1. Al3Ag2NiZr2Sc (space group Amm2): r2SCAN width of hyperbolic range 0.00 eV, mean interband ε2 from 800 to 2500 nm 37